r2SCAN meta-GGA predicts that P1 Pd6 Sb2 (P-62m) has a first-neighbor distance r(Pd–P) of 2.47 angstrom and a first-neighbor distance r(Pd–Sb) of 2.66 angstrom.
r2SCAN meta-GGA gives Ru2InSi (P4/mmm) a plasma frequency ωp of 5.60 eV, a √⟨v_F²⟩ of 5.70 ×10⁵ m/s, a ρλ of 11.4 ×10⁻¹⁶ Ω m², an ωp,min of 4.51 eV, a max. plasma freq. of 6.08 eV and a ρλ along the most favorable axis of 9.85 ×10⁻¹⁶ Ω m².
r²SCAN+rVV10, against HSE06's band edges gives Ti_Sn in 4H-SnS2 (P6_3mc) a donor level below the CBM of 1.59 eV, a defect acceptor level above the valence band edge of 1.85 eV and an ionization energy of the deepest defect level, measured from the nearer band edge of 0.56 eV.
r2SCAN meta-GGA gives Cu4TeSe3 (Pmn21) a first-neighbor distance r(Cu–Se) of 2.35 angstrom and a first-neighbor distance r(Cu–Te) of 2.52 angstrom.